First-principles data

At the r2SCAN level, Sr6MgAg5 in No. 71 shows a 4d orbital population per Ag atom (occupied states) of 9.9 and a centre of gravity of the occupied Ag 4d states with respect to the Fermi energy of -4.84 eV.